Simulation summary

| Compound | Symmetry | Functional | Formation energy [eV per atom] |
|---|---|---|---|
| hexagonal VNb<sub>3</sub>O<sub>6</sub> | #182 | PBEsol | -2.50 |